Simulation summary

At the RPBE level, a (1 0 1) slab of MgCoSi [Pnma, No. 62] (remark: on (101), next to Co, Mg and Si) shows a DFT-RPBE N2 dissociation barrier starting from the gas-phase molecule of 1.53 eV, a dissociation barrier of adsorbed N2 (RPBE) of 1.98 eV, an ETS for N2 dissociation in RPBE of 1.53 eV and a RPBE energy of N2 fragments coadsorbed on neighboring sites of 0.91 eV. According to PBEsol, TaVPd2Al2 [P-4m2, No. 115] has a Voigt–Reuss–Hill shear modulus of 59.93 GPa, a VRH Young's modulus of 159.3 GPa, an elastic tensor component C11 of 245.2 GPa, an elastic tensor component C12 of 96.25 GPa, an elastic tensor component C13 of 124.7 GPa and an elastic tensor component C33 of 217.7 GPa. At the r²SCAN+D3(BJ) level, Ta2ZnBr5Cl [Cm] shows an E_f of -1.0 eV atom⁻¹. According to r²SCAN+rVV10, KBaSbS4 [P21/m] has a calculated direct gap Eg^dir of 2.24 eV and a calculated band gap including spin-orbit coupling of 2.24 eV. According to MS-B86bl, C6H14Te5 [C2, No. 5] (at 3 GPa) (remark: doubtful) has a conduction-band effective mass of 1.13 mₑ. At the r2SCAN level, Mn2GeS4 [Fd-3m, No. 227] shows an average Bader charge of Mn of 1.30 e, an average Bader charge of Ge of 1.38 e and an average Bader charge of S of -1.00 e. According to HSE06, a neutral indium vacancy defect (next to 2 S and 2 Se) in CuIn5S4Se4 [P-42m, No. 111] (28-atom cell) has a calculated highest occupied to lowest unoccupied eigenvalue gap of 0.000 eV, a net μ_spin per cell of 3 μ_B and a maximum local spin moment of 0.415 μ_B. According to r2SCAN, orthopyroxene ZnSiO3 has a one-dimensional rms displacement of Zn atoms at 298 K of 0.090 Å, a one-dimensional rms displacement of Si atoms at 298 K of 0.069 Å and a one-dimensional rms displacement of O atoms at 298 K of 0.091 Å. At the PBEsol level, ZrPd3B [Pm-3m, No. 221] shows a density of states within about 0.2 eV of the Fermi energy of 0.937 states/eV per atom, an elastic tensor component C11 of 298.3 GPa, an elastic tensor component C12 of 136.0 GPa and an elastic tensor component C44 of -10.91 GPa. At the r2SCAN level, SrPt2ZnGa [I-4m2, No. 119] shows an Im ε_inter at ħω = 3 eV of 11 and an Im ε_inter at ħω = 5 eV of 4.9. According to r2SCAN, Tb3CuSiS7 [P63] (at 600 K) has a 50% quantile of the κL-weighted phonon frequency distribution of 40 cm-1 and a 90% quantile of the κL-weighted phonon frequency distribution of 100 cm-1. According to r2SCAN, a Cu/Si(100) Schottky contact has an interfacial energy γ of 0.947 J/m2. According to HSE06, CsKH2I4 [I422] (on the lattice of CsRbH2I4) has a calculated minimum direct energy gap of 4.561 eV. At the r2SCAN level, TiPd6Au2 [C2/m, No. 12] shows an Im ε_inter at ħω = 3 eV of 15 and an Im ε_inter at ħω = 5 eV of 4.9. At the r2SCAN level, a neutral oxygen vacancy defect in a sheet of AlOCl (24-atom cell) shows an EA of 3.9 eV. At the r²SCAN+rVV10 level, AgPb2Br5 [C2/c, No. 15] shows an elastic constant C11 of 55.0 GPa, an elastic constant C12 of 25.9 GPa, an elastic constant C13 of 31.8 GPa, an elastic constant C22 of 40.2 GPa, an elastic constant C23 of 32.8 GPa and an elastic constant C33 of 54.3 GPa. At the r2SCAN level, Rb4TlY3O8 [R-3m, No. 166] shows a calculated band gap including spin-orbit coupling of 2.06 eV. According to r²SCAN+rVV10, Mg(NH3)(H5BN)2 [P21/c] has a conduction-band effective mass of 1.40 mₑ. At the r2SCAN level, Mg24Zr5 [I-43m] shows an average Bader charge of Zr of -2.04 e. According to HSE06, ScCrTeO6 [P321, No. 150] has a calculated direct gap Eg^dir of 4.53 eV, a ρ of 5.34 g/cm3 and an energy relative to the most stable decomposition products of 7 meV per atom. At the B3LYP level, substitutional selenium on the tin site in SnSb2Te4 [R-3m, No. 166] (1 in 4) shows a calculated highest occupied to lowest unoccupied eigenvalue gap of 0.000 eV. At the HSE06 level, substitutional antimony on the tin site in Ba3SnTeS4 [Cmcm, No. 63] (remark: further charges may be stable) shows a trap level Et − Ev (+1/-1) of 1.65 eV and a trap depth Ec − Et (+1/-1) of 1.11 eV. According to r2SCAN, Ca5Sn3 [I4/mcm, No. 140] has a calculated band gap of 0.0 eV. According to r²SCAN+rVV10 with HSE06 band edges, substitutional fluorine on the sulfur site in NbS4 [C2/c, No. 15] (site 8f at 0.23 0.31 0.76) (remark: further charges may be stable) has a number of singly occupied orbitals in the 0 charge state of 1 and a number of singly occupied orbitals in the -1 charge state of 0.00.